Simulation summary

According to r2SCAN+U, Sr2GaWO6 (P21/c) has a cell volume (Z = 2) of 243.4 Å³ and a volume per atom of 12.17 Å³.

According to LDA, AgInBi2 (P-6m2) has a cell volume of 217.8 Å³ and a number of formula units Z of 2.

According to PBEsol, In3GaN3Sb (Pm, monoclinic) has a cell volume (Z = 1) of 151.3 Å³.

According to MACE-MPA-0 (machine-learned potential), MgZn5S2Se2Te2 (C2) has a cell volume (Z = 2) of 600.9 Å³.

According to r2SCAN, Pd5Tl (C2/m, monoclinic) has a cell volume of 384.5 Å³, a number of atoms in the cell of 24 and a volume per atom of 16.02 Å³.

At the r2SCAN level, SrMg9Al3 (C2/m, monoclinic) shows a cell volume of 587.6 Å³, a number of atoms in the cell of 26 and a volume per atom of 22.60 Å³.

According to r2SCAN, YCuGe (P6_3/mmc, hexagonal) has a cell volume (6 atoms) of 114.8 Å³.

At the r2SCAN level, HfWSi (P-62m, hexagonal) shows a cell volume (9 atoms) of 147.2 Å³.

According to r2SCAN, rhombohedral Al4C3 (R-3m) has a cell volume (hexagonal axes) of 240.0 Å³ and a number of atoms in the cell of 21.

At the r2SCAN level, L12 Ti3Al (Pm-3m) shows a cell volume of 66.36 Å³ and a number of formula units Z of 1.

According to SevenNet-l3i5 (machine-learned potential), RuAgBi2O6 (R3) has a cell volume (hexagonal axes) of 443.1 Å³ and a number of formula units Z of 3.

According to r2SCAN, MgHf2Zr (P4mm, tetragonal) has a cell volume of 90.42 Å³ and a number of atoms in the cell of 4.